First-principles data

FeB-type TiSi; r2SCAN, harmonic; r2SCAN-calculated lowest optical vibrational frequency at Γ (minus sign for imaginary modes): 174 cm^-1; r2SCAN frequency of the highest-lying Γ phonon before the LO-TO correction: 464 cm^-1; ω_min at cell-doubling q-points (r2SCAN, negative if imaginary): 115 cm^-1; wavenumber of the largest imaginary mode at the r²SCAN level (written as negative, 0 if absent): 0 cm^-1; r²SCAN maximum phonon frequency ω_max: 465 cm^-1; first moment of the normalized r2SCAN phonon density of states: 297 cm^-1
ScTi5N4 [C2/m]; r2SCAN, harmonic; r2SCAN-calculated lowest optical vibrational frequency at Γ (minus sign for imaginary modes): 139 cm^-1; r2SCAN frequency of the highest-lying Γ phonon before the LO-TO correction: 668 cm^-1; ω_min at cell-doubling q-points (r2SCAN, negative if imaginary): 48 cm^-1; wavenumber of the largest imaginary mode at the r²SCAN level (written as negative, 0 if absent): 0 cm^-1; r²SCAN maximum phonon frequency ω_max: 668 cm^-1; first moment of the normalized r2SCAN phonon density of states: 374 cm^-1
PdIn14Ge6S28 [P-1]; r2SCAN, harmonic; r2SCAN-calculated lowest optical vibrational frequency at Γ (minus sign for imaginary modes): -51 cm^-1; r2SCAN frequency of the highest-lying Γ phonon before the LO-TO correction: 334 cm^-1; ω_min at cell-doubling q-points (r2SCAN, negative if imaginary): -51 cm^-1; wavenumber of the largest imaginary mode at the r²SCAN level (written as negative, 0 if absent): -51 cm^-1; r²SCAN maximum phonon frequency ω_max: 336 cm^-1
TiNi8Ga3 [Immm]; r2SCAN, harmonic; r2SCAN-calculated lowest optical vibrational frequency at Γ (minus sign for imaginary modes): 116 cm^-1; r2SCAN frequency of the highest-lying Γ phonon before the LO-TO correction: 279 cm^-1; ω_min at cell-doubling q-points (r2SCAN, negative if imaginary): 66 cm^-1; wavenumber of the largest imaginary mode at the r²SCAN level (written as negative, 0 if absent): 0 cm^-1; r²SCAN maximum phonon frequency ω_max: 288 cm^-1; first moment of the normalized r2SCAN phonon density of states: 193 cm^-1